Within r²SCAN, Sr2PdCu3Sn4 in P-4m2 is found to have a wavelength of the dip in reflectivity of 490 nm and a dip reflectance of 34 %. Within r²SCAN, Mg3Rh2AgIn3 in P-62m is found to have a wavelength of the dip in reflectivity of 520 nm and a dip reflectance of 43 %.